Simulation summary

hexagonal PtZrP (space group #187) | r2SCAN | unit cell volume (Z = 1) 51.03 Å³ | volume per atom 17.01 Å³